Calculated properties

formula  space group  functional  result
MnFe$_{7}$ intermetallic  Cmmm, #65  MEAM (force field)  cell volume 188.7 Å³; number of atoms in the cell 16
YHg intermetallic  Pm$\bar{3}$m, #221  PET-OMat-S (machine-learned potential)  cell volume (Z = 1) 51.70 Å³
Ca3Tl3SeS2Cl3  Cm  r2SCAN+rVV10  cell volume 673.4 Å³; number of atoms in the cell 24
potassium thallium indium chloride KTlIn$_{2}$Cl$_{4}$  P2/m, #10  PBEsol  cell volume 248.6 Å³; number of formula units Z 1